SiMoN2Cl4 in Amm2; rev-vdW-DF2; unit-cell volume (Z = 2): 402.8 Å³; volume per atom: 25.18 Å³
LiGaAl2GeAs4 in R3m; r2SCAN meta-GGA; unit cell volume (hexagonal axes, 27 atoms): 616.7 Å³
AlB2-type ScB2; DFT (PBEsol); cell volume V (3 atoms): 29.48 Å³
Na2PrSmSe4 in P2/m; r2SCAN+rVV10; unit cell volume: 213.8 Å³; number of atoms in the cell: 8; volume per atom: 26.73 Å³
PbTi8Si15O48 in P1; r2SCANh; unit-cell volume: 846.7 Å³; number of atoms in the cell: 72; volume per atom: 11.76 Å³
Sc3NiN in Cmcm; r2SCAN meta-GGA; cell volume (Z = 4): 316.0 Å³
Al3ScN4 in P-43m; PET-MAD-S 1.6+D3(BJ) (machine-learned potential); volume of the conventional unit cell: 90.35 Å³; number of formula units Z: 1
Rh2HfSn in Fm-3m; r2SCAN meta-GGA; volume of the unit cell: 268.8 Å³; number of atoms in the cell: 16
t-LaVO4; DFT (PBEsol); volume of the unit cell: 358.3 Å³; number of formula units Z: 4; volume per atom: 14.93 Å³
Co5Ni26Si12 in P321; r2SCAN meta-GGA; unit cell volume (Z = 1): 459.7 Å³
V15WC8 in Cm; r2SCAN meta-GGA; unit-cell volume: 521.8 Å³; number of formula units Z: 2
Ag2GeS2Te in Cmc21; r2SCAN meta-GGA; volume of the unit cell: 604.5 Å³; number of atoms in the cell: 24
GeSiO4 in C222_1; MACE-MPA-0 (machine-learned potential); cell volume V: 376.2 Å³; number of formula units Z: 4
Pt2ThSe4 in Cc; r2SCAN+rVV10; unit-cell volume (Z = 4): 668.4 Å³; volume per atom: 23.87 Å³
Na4RuIr3Ge4 in Pm; r2SCAN meta-GGA; cell volume: 208.6 Å³; number of formula units Z: 1
Al2Te2Se in I4_1md; DFT (PBEsol); unit cell volume (Z = 4): 678.5 Å³
SiSn in R3m; DFT (PBE); volume of the conventional unit cell (hexagonal axes): 1167 Å³; number of atoms in the cell: 42
Ag2ZnSiSe4 in I-4; r2SCANh; unit cell volume (16 atoms): 385.4 Å³
anti-ThCr2Si2-type Er2BiO2; LDA+U; unit cell volume (Z = 2): 186.0 Å³
LuNi2Ge2 in I4/mmm; r2SCAN meta-GGA; unit-cell volume: 154.1 Å³; number of formula units Z: 2
HfTiO4 in P2_1; PET-OMat-S (machine-learned potential); cell volume V (12 atoms): 129.7 Å³
In2GaAs3 in Imm2; DFT (PBEsol); unit-cell volume: 315.6 Å³; number of atoms in the cell: 12
rocksalt LuS in Fm-3m; r2SCAN+rVV10; unit cell volume (Z = 4): 152.4 Å³
LaAgAu in Pnma; r2SCAN meta-GGA; conventional cell volume: 288.2 Å³; number of formula units Z: 4
Zr2V3Co in R-3m; r2SCAN meta-GGA; unit cell volume (hexagonal axes): 284.4 Å³; number of atoms in the cell: 18
SnGeSiO6 in P312; optB88-vdW; unit cell volume: 89.51 Å³; number of formula units Z: 1
SrInP in P-6m2; DFT (PBE); unit-cell volume: 82.57 Å³; number of formula units Z: 1
CaLa2SnO6 in R-3; HSE06 hybrid DFT; conventional cell volume (hexagonal axes): 435.3 Å³; number of atoms in the cell: 30
Ti5Ru in P4/mmm; DFT (PBEsol); volume of the unit cell: 94.84 Å³; number of atoms in the cell: 6; volume per atom: 15.81 Å³
ScZrGa2 in I4_1md; DFT (PBE); cell volume: 315.8 Å³; number of formula units Z: 4
MgZn7O8 in P3m1; HSE06 hybrid DFT; volume of the conventional unit cell: 190.7 Å³; number of formula units Z: 1
cubic K3Bi in Fm-3m; DFT-LDA; volume of the conventional unit cell (Z = 4): 580.9 Å³